Simulation summary

r2SCAN run on Li3UO3N (space group Imm2) finished: conventional cell volume = 166.2 Å³, number of atoms in the cell = 16
PET-MAD-S 1.6 (machine-learned potential) run on Ti5Zn2Al (space group I4/mmm) finished: cell volume = 255.1 Å³, number of formula units Z = 2
MACE-MPA-0 (machine-learned potential) run on Mo2CSi (space group Pmn21) finished: volume of the conventional unit cell = 100.6 Å³, number of atoms in the cell = 8
r2SCAN run on Cu2Hg2Ga2TeS5 (space group P1) finished: cell volume V (12 atoms) = 266.8 Å³
PBEsol run on CrIr3Ru2 (space group Amm2) finished: cell volume = 160.0 Å³, number of atoms in the cell = 12
r2SCAN run on Pd4AuB (space group C2/c) finished: unit-cell volume (Z = 4) = 342.5 Å³
r2SCAN run on K2NiF4-type Ba2SnO4 finished: unit cell volume = 230.3 Å³, number of formula units Z = 2
Stillinger-Weber (force field) run on Zn4TeSe3 (space group P-43m) finished: conventional cell volume = 194.4 Å³, number of formula units Z = 1
r2SCAN+rVV10 run on Cs3PO2S2 (space group Pnma) finished: unit cell volume (Z = 4) = 892.8 Å³
HSE06 run on AuGeSb (space group F-43m) finished: cell volume V = 280.9 Å³, number of atoms in the cell = 12, volume per atom = 23.41 Å³
r2SCAN run on Sc4Au3In (space group R-3m) finished: unit-cell volume (hexagonal axes, 24 atoms) = 481.9 Å³
MACE-MPA-0 (machine-learned potential) run on Al2Si2O7 (space group C2/c) finished: unit cell volume (44 atoms) = 478.8 Å³
r2SCAN+rVV10 run on Ta2RuPdSn2 (space group I-42d) finished: volume of the unit cell = 469.6 Å³, number of formula units Z = 4
r2SCAN run on RaSnCl6 (space group R-3) finished: unit cell volume (hexagonal axes, Z = 3) = 652.9 Å³
r2SCAN+rVV10 run on Na3PmTb2Se6 (space group C2/m) finished: cell volume V (24 atoms) = 615.8 Å³
SCAN run on antifluorite Mg2Sn (space group Fm-3m) finished: cell volume V = 304.0 Å³, number of atoms in the cell = 12